Simulation summary

With DFT-r2SCAN, we obtain for rhombohedral CsGa₇ (#166) a critical temperature Tc (Coulomb pseudopotential μ* = 0.10) of 2.2 K and a critical temperature Tc (Coulomb pseudopotential μ* = 0.16) of 0.90 K.
Calculations on CsCl-type LaTl with DFT-r2SCAN yield a critical temperature Tc (Coulomb pseudopotential μ* = 0.10) of 0.23 K and a critical temperature Tc (Coulomb pseudopotential μ* = 0.16) of 0.00 K.